Calculated properties

Q: What does r2SCAN+rVV10 with HSE06 band edges give for substitutional N on the Se site (N<sub>Se</sub>) in Ge<sub>3</sub>TeSe<sub>2</sub> (#156) (1b site (1/3, 2/3, 0.8), under the growth conditions most favorable for the defect)?
A: The formation energy E<sub>f</sub> of the defect with charge 0 for a Fermi level at the top of the valence band is 2.16 eV and the formation energy E<sub>f</sub> of the defect with charge -1 for a Fermi level at the top of the valence band is 2.16 eV.

Q: What does r2SCAN with HSE06 band edges give for an As vacancy defect (Vac<sub>As</sub>) in Ga<sub>2</sub>ZnSiAs<sub>4</sub> (#121) (Δμ at the growth limit of lowest defect ΔH<sub>f</sub>)?
A: The formation energy E<sub>f</sub> of the defect with charge +3 for a Fermi level at the top of the valence band is 2.50 eV, the formation energy E<sub>f</sub> of the defect with charge +2 for a Fermi level at the top of the valence band is 2.25 eV, the formation energy E<sub>f</sub> of the defect with charge +1 for a Fermi level at the top of the valence band is 2.09 eV, the formation energy E<sub>f</sub> of the defect with charge 0 for a Fermi level at the top of the valence band is 2.73 eV, the formation energy E<sub>f</sub> of the defect with charge -1 for a Fermi level at the top of the valence band is 3.55 eV and the formation energy E<sub>f</sub> of the defect with charge -2 for a Fermi level at the top of the valence band is 4.70 eV.

Task: estimate the r2SCAN+rVV10 with HSE06 band edges result for a Cu vacancy defect (Vac<sub>Cu</sub>) in cuprous aluminum tetrabromide (#112) (μ<sub>i</sub> fixed by the host's decomposition phases) (remark: further charges may be stable).
Answer: formation energy E<sub>f</sub> of the defect with charge 0 for a Fermi level at the top of the valence band 0.55 eV and formation energy E<sub>f</sub> of the defect with charge -1 for a Fermi level at the top of the valence band 1.49 eV

Q: What does r2SCAN with HSE06 band edges give for Se on P's site in LaSi2P6 (Cmc21) (site 8b at 0.21 0.12 0.04, in the growth that favours it most)?
A: The formation energy E<sub>f</sub> of the defect with charge +1 for a Fermi level at the top of the valence band is 0.14 eV and the formation energy E<sub>f</sub> of the defect with charge -1 for a Fermi level at the top of the valence band is 2.49 eV.